DFT results

tetragonal HfCrAg intermetallic (space group P4/nmm, tetragonal)
functional: optB88-vdW
volume of the unit cell: 100.2 Å³
number of atoms in the cell: 6
volume per atom: 16.70 Å³

tetragonal Ga2SbTe4 (space group I4/m, tetragonal)
functional: DFT (LDA)
volume of the unit cell (Z = 2): 402.1 Å³

pyrite-type RuS2 (space group Pa-3, cubic)
functional: OFR2
volume of the unit cell (12 atoms): 177.1 Å³

orthorhombic gold gallium boride (Au3Ga2B) (space group Pmm2, orthorhombic)
functional: DFT-PBEsol
conventional cell volume (6 atoms): 95.50 Å³

trigonal Mg3SSeTe (space group P3m1, trigonal)
functional: DFT-r2SCAN
cell volume (Z = 2): 328.1 Å³

monoclinic PtSi4P2 (space group C2/m, monoclinic)
functional: DFT-HSE06
volume of the unit cell (14 atoms): 242.2 Å³

Rb2AuBr (space group R-3m)
functional: DFT-PBEsol
volume of the unit cell (hexagonal axes, 12 atoms): 484.6 Å³

Ta4TiRu7 (space group P3m1)
functional: DFT-PBEsol
unit cell volume: 184.8 Å³
number of formula units Z: 1
volume per atom: 15.40 Å³